Calculated properties

r2SCAN predicts that Fe2Ni3Zn (P4/mmm) has a unit cell volume (6 atoms) of 67.92 Å³.
PBEsol gives monoclinic Sb6TeSe3 (Pm, #6) a unit cell volume of 279.2 Å³ and a number of atoms in the cell of 10.
PBEsol predicts that Cr4GaInC2 (P-6m2) has a unit cell volume of 91.73 Å³, a number of formula units Z of 1 and a volume per atom of 11.47 Å³.
PBE gives orthorhombic sodium ferrate (Cmcm, #63) a unit cell volume of 397.9 Å³ and a number of atoms in the cell of 28.
r2SCAN predicts that cubic PtMg (P213, #198) has a unit cell volume of 128.2 Å³ and a number of atoms in the cell of 8.
rVV10 predicts that trigonal hafnium tungstate (P-3m1, #164) (remark: doubtful: it relaxed to a cell whose proportions differ from the given one's by over 8%) has a unit cell volume of 176.6 Å³ and a number of atoms in the cell of 11.
revPBE+D3 predicts that nine-layer rhombohedral barium ruthenate has a unit cell volume (hexagonal axes, Z = 9) of 621.9 Å³ and a volume per atom of 13.82 Å³.
r2SCAN predicts that tistarite (titanium(III) oxide) has a unit cell volume (hexagonal axes, 30 atoms) of 309.3 Å³.
PET-MAD-S 1.6 (machine-learned potential) predicts that KNa3In2Al2 (P-4m2) has a unit cell volume (8 atoms) of 194.5 Å³.
r2SCAN predicts that Zr2TaCN2 (I4/mmm) has a unit cell volume of 141.2 Å³ and a number of formula units Z of 2.
PET-OMat-S (machine-learned potential) predicts that monoclinic Nb4TaHfB8 (C2/m, #12) has a unit cell volume (Z = 2) of 299.5 Å³ and a volume per atom of 10.70 Å³.
r2SCAN gives SrN2 (I4/mmm) a unit cell volume (6 atoms) of 92.52 Å³.
r2SCAN predicts that DyMg (Pm-3m) has a unit cell volume of 54.40 Å³, a number of atoms in the cell of 2 and a volume per atom of 27.20 Å³.
r²SCAN+rVV10 predicts that monoclinic AuSbSe (C2/c, #15) has a unit cell volume of 588.7 Å³ and a number of atoms in the cell of 24.
HSE06 predicts that GaIn3P3Sb (Cm) has a unit cell volume of 422.8 Å³ and a number of atoms in the cell of 16.
r²SCAN+U predicts that orthorhombic CrGaO4 (Cmcm, #63) has a unit cell volume (24 atoms) of 267.1 Å³.